First-principles data

Compound & Space group & Case & Functional & Surface formation energy [J/m²] \\
\hline
(1 0 1)-oriented CuBaSb$_2$ surface & Cmcm & - & r²SCAN+rVV10 & 0.64 \\
(2 0 1)-oriented PbCa$_2$Ge$_2$ surface & P4/mbm & - & r2SCAN meta-GGA & 0.62 \\
(1 0 $\bar{1}$)-oriented Sc$_5$S$_6$ surface & C2/m & Sc$_5$S$_6$-terminated, with Sc$_5$S$_6$ beneath & r2SCAN meta-GGA & 0.62 \\
(1 0 0)-oriented NiNb$_4$Si surface & P4/mcc & terminated by a half layer of Ni, with Nb beneath & r2SCAN meta-GGA & 2.74 \\